Computed values

| Compound | Symmetry | Functional | Result |
|---|---|---|---|
| Hg4SSeTe2 | P3m1 | PET-OMat-S (machine-learned potential) | unit-cell volume 262.9 Å³; number of formula units Z 1; volume per atom 32.86 Å³ |
| Tl3AgAs2Se2 | P-4m2 | r2SCAN+D3(BJ)-ATM | unit cell volume (Z = 1) 237.2 Å³ |
| ZnAu3 | Pm-3m | r2SCAN | cell volume (Z = 1) 66.91 Å³ |
| ordered Ge0.25Si0.75 | P-6m2 | LDA | unit cell volume (8 atoms) 161.4 Å³; volume per atom 20.18 Å³ |